DFT results

Ca1 Cu4 Mg2 [I4/mmm] by r2SCAN meta-GGA => energy above hull 71 meV/atom, cohesive energy 3.07 eV/atom, states at Fermi level 0.35 per eV per atom, unenhanced Sommerfeld coefficient 5.74 mJ/(mol K²), density 4.84 g/cm³
TiTaMg2 [P4/mmm], on the lattice of TiTaIn2 by PBEsol+DMFT => electronic heat capacity coefficient γ 21.760 mJ/(mol K²)